Simulation summary

Ni$_{6}$SnSe$_{2}$(100) (space group I4mm), d$_{slab}$ = 5.5 Å / PBEsol+DMFT / Sommerfeld coefficient γ 25.947 mJ/(mol K²)